Computed values

| Compound | Symmetry | Method | Result |
|---|---|---|---|
| Ca3Au2Se2 | #164 | r2SCAN meta-GGA | cell volume 182.3 Å³; number of formula units Z 1; volume per atom 26.04 Å³ |
| BeS | #186 | r²SCAN+rVV10 | unit cell volume (8 atoms) 114.7 Å³ |